[PET-OMat-S+D3(BJ) (machine-learned potential)] CaTc₂O₈ [P-3m1]: lowest optical phonon frequency at Γ (imaginary shown as negative) = 81.59 cm-1
[r2SCAN] ZrOS (210) [P2₁3], O termination above O and S, from the bulk band edges: surface ionization potential (IP) = 6.71 eV
[HISS] FePt4 [I4/m], (110) surface, 4.3 Å film (remark: doubtful: the cells may be in different spin or electronic states, so their differences needn't come from the stated change): electronic density of states near the Fermi level (within about 0.2 eV) = 0.297 states/eV per atom, spin polarization near the Fermi level = 2.56 %, maximum site-projected spin moment = 3.596 μ_B
[r2SCAN] double perovskite Ba₂LuSbO₆, 121Sb Mössbauer parameters: antimony isomer shift referenced to InSb = 8.41 mm/s, nuclear quadrupole coupling constant of antimony = 0.00 mm/s